DFT results

With DFT (r2SCAN), we obtain for uranium iridium silicide (UIr<sub>2</sub>Si<sub>2</sub>) (P4/nmm, tetragonal) a total magnetic moment per formula unit of 0.00 μB. With HSE06+D3, we obtain for lithium calcium arsenide (LiCaAs) (Pnma, orthorhombic) a total magnetic moment per formula unit of 0.00 μB. With PBE0, we obtain for Sr3Fe3TaSi2O14 (P321) (remark: the magnetic order is undecided) a total magnetic moment per formula unit of 5.00 μB. Calculations on Cs2Ag2MnCl6 (C2/m) with r2SCAN+U+rVV10 yield a total magnetic moment per formula unit of 0.00 μB. Calculations on cubic Laves phase Ir<sub>2</sub>Gd with DFT (r2SCAN) yield a total magnetic moment per formula unit of 7.1 μB. With DFT (r2SCAN), we obtain for lanthanum tin germanide (LaSnGe) (Cmcm, orthorhombic) a total magnetic moment per formula unit of 0.00 μB. With PBEsol+SOC, we obtain for chromium iron antimonide (CrFe<sub>3</sub>Sb<sub>4</sub>) (P-3m1, trigonal) (remark: other calculations of this phase find no net moment) a total magnetic moment per formula unit of 5.15 μB. Calculations on TaMnAl intermetallic (Imma, orthorhombic) with DFT (r2SCAN) yield a total magnetic moment per formula unit of 0.00 μB. With DFT (r2SCAN), we obtain for barium aluminum silicide (Ba<sub>3</sub>Al<sub>3</sub>Si<sub>2</sub>) (P6<sub>3</sub>/mmc, hexagonal) a total magnetic moment per formula unit of 0.00 μB. With DFT (LDA), we obtain for magnesium cadmium cobalt oxide (MgCdCo<sub>2</sub>O<sub>4</sub>) (Cmmm, orthorhombic) (remark: another spin order may be lower) a total magnetic moment per formula unit of 5.45 μB. Calculations on NbFe<sub>8</sub>Al<sub>3</sub> intermetallic (P3m1, trigonal) with DFT (r2SCAN) yield a total magnetic moment per formula unit of 16.76 μB. With r2SCANh, we obtain for Hf<sub>3</sub>CN<sub>2</sub>F<sub>10</sub> (C2/m, monoclinic) a total magnetic moment per formula unit of 0.00 μB. With DFT (r2SCAN), we obtain for sodium plutonium oxide (Na<sub>5</sub>PuO<sub>4</sub>) (C2/m, monoclinic) a total magnetic moment per formula unit of 0.00 μB. With DFT (LDA), we obtain for cobalt aluminum silicide (Co<sub>2</sub>AlSi<sub>2</sub>) (P-3m1, trigonal) a total magnetic moment per formula unit of 0.00 μB. Calculations on cadmium aluminum bromide (CdAlBr<sub>4</sub>) (P-3, trigonal) with DFT (LDA) yield a total magnetic moment per formula unit of 0.00 μB. With DFT (r2SCAN), we obtain for BiZn<sub>2</sub>O<sub>6</sub>P (Pnma, orthorhombic) a total magnetic moment per formula unit of 0.00 μB. Calculations on Cr<sub>2</sub>S<sub>2</sub>BrCl (Pmm2, orthorhombic) with r2SCAN+rVV10 yield a total magnetic moment per formula unit of 6.0 μB. With r2SCAN+U, we obtain for Li2CrVO4 (P2/m) (remark: the magnetic order is undecided) a total magnetic moment per formula unit of 1.00 μB. Calculations on Co<sub>2</sub>Cu intermetallic (I4/mcm, tetragonal) with PW91 (remark: another spin order may be lower) yield a total magnetic moment per formula unit of 3.34 μB. Calculations on CoPt<sub>2</sub>Ni<sub>2</sub> intermetallic (R3m, rhombohedral) with BEEF-vdW (remark: another spin order may be lower) yield a total magnetic moment per formula unit of 3.63 μB. Calculations on Ti<sub>3</sub>NbMn<sub>2</sub> intermetallic (P4/mmm, tetragonal) with DFT (r2SCAN) yield a total magnetic moment per formula unit of 0.88 μB. Calculations on Fe<sub>6</sub>Hf<sub>7</sub>Ge<sub>6</sub>H<sub>8</sub> (I4/mmm, tetragonal) with DFT (r2SCAN) (remark: the magnetic order is undecided) yield a total magnetic moment per formula unit of 5.60 μB. With DFT (r2SCAN), we obtain for BaRu2Sb2 (I4/mmm) a total magnetic moment per formula unit of 0.00 μB. Calculations on yttrium scandium neptunium oxide (YScNpO<sub>6</sub>) (P-31c, trigonal) with r2SCAN+U yield a total magnetic moment per formula unit of 1.00 μB.